{"compound": "Ni6S5", "space_group": "Cmc21", "method": "r2SCAN meta-GGA", "hull distance [meV per atom]": 64, "cohesion energy [eV/atom]": 4.28, "DOS at the Fermi level [per eV per atom]": 0.48, "bare Sommerfeld coefficient [mJ/(mol K²)]": 12.4, "density ρ [g/cm3]": 5.48}
{"compound": "AlPtPdZr", "space_group": "F-43m", "method": "r2SCAN meta-GGA", "hull distance [meV per atom]": 88, "cohesion energy [eV/atom]": 5.74, "DOS at the Fermi level [per eV per atom]": 0.57, "bare Sommerfeld coefficient [mJ/(mol K²)]": 5.36, "density ρ [g/cm3]": 10.47, "SOC-corrected formation energy [eV/atom]": -0.968}
{"compound": "CePd2Sn3", "space_group": "Pbcm", "method": "r2SCAN meta-GGA", "hull distance [meV per atom]": 0.0, "cohesion energy [eV/atom]": 4.35, "DOS at the Fermi level [per eV per atom]": 0.41, "bare Sommerfeld coefficient [mJ/(mol K²)]": 5.76, "density ρ [g/cm3]": 8.65}
{"compound": "Ga3Ru2Ni", "space_group": "P4/mmm", "method": "r2SCAN meta-GGA", "hull distance [meV per atom]": 44, "cohesion energy [eV/atom]": 4.66, "DOS at the Fermi level [per eV per atom]": 0.47, "bare Sommerfeld coefficient [mJ/(mol K²)]": 6.72, "density ρ [g/cm3]": 9.99}
{"compound": "NaPdHg", "space_group": "Imma", "method": "r2SCAN meta-GGA", "hull distance [meV per atom]": 0.0, "cohesion energy [eV/atom]": 2.20, "DOS at the Fermi level [per eV per atom]": 0.26, "bare Sommerfeld coefficient [mJ/(mol K²)]": 1.86, "density ρ [g/cm3]": 8.85, "SOC-corrected formation energy [eV/atom]": -0.341}
{"compound": "PtLa2Sr", "space_group": "R-3m", "method": "r2SCAN meta-GGA", "hull distance [meV per atom]": 87, "cohesion energy [eV/atom]": 4.44, "DOS at the Fermi level [per eV per atom]": 1.14, "bare Sommerfeld coefficient [mJ/(mol K²)]": 10.76, "density ρ [g/cm3]": 5.68, "SOC-corrected formation energy [eV/atom]": -0.590}
{"compound": "Pt2NiSc3", "space_group": "P4/mmm", "method": "r2SCAN meta-GGA", "hull distance [meV per atom]": 16, "cohesion energy [eV/atom]": 5.71, "DOS at the Fermi level [per eV per atom]": 0.58, "bare Sommerfeld coefficient [mJ/(mol K²)]": 8.16, "density ρ [g/cm3]": 9.49, "SOC-corrected formation energy [eV/atom]": -1.010}
{"compound": "SnAgBa3", "space_group": "P21/m", "method": "r2SCAN meta-GGA", "hull distance [meV per atom]": 55, "cohesion energy [eV/atom]": 2.96, "DOS at the Fermi level [per eV per atom]": 0.43, "bare Sommerfeld coefficient [mJ/(mol K²)]": 5.00, "density ρ [g/cm3]": 5.19, "SOC-corrected formation energy [eV/atom]": -0.514}
{"compound": "InIrSc2", "space_group": "P4/mmm", "method": "r2SCAN meta-GGA", "hull distance [meV per atom]": 9, "cohesion energy [eV/atom]": 5.23, "DOS at the Fermi level [per eV per atom]": 0.51, "bare Sommerfeld coefficient [mJ/(mol K²)]": 4.80, "density ρ [g/cm3]": 8.42, "SOC-corrected formation energy [eV/atom]": -0.827}
{"compound": "CuNiZr", "space_group": "I4mm", "method": "r2SCAN meta-GGA", "hull distance [meV per atom]": 72, "cohesion energy [eV/atom]": 5.02, "DOS at the Fermi level [per eV per atom]": 0.42, "bare Sommerfeld coefficient [mJ/(mol K²)]": 2.97, "density ρ [g/cm3]": 8.01}
{"compound": "Ni4TiSc3", "space_group": "P4/mmm", "method": "r2SCAN meta-GGA", "hull distance [meV per atom]": 23, "cohesion energy [eV/atom]": 4.86, "DOS at the Fermi level [per eV per atom]": 0.64, "bare Sommerfeld coefficient [mJ/(mol K²)]": 12.08, "density ρ [g/cm3]": 5.76}
{"compound": "InLa12Si6", "space_group": "Im-3", "method": "r2SCAN meta-GGA", "hull distance [meV per atom]": 45, "cohesion energy [eV/atom]": 4.69, "DOS at the Fermi level [per eV per atom]": 0.46, "bare Sommerfeld coefficient [mJ/(mol K²)]": 20.3, "density ρ [g/cm3]": 5.48}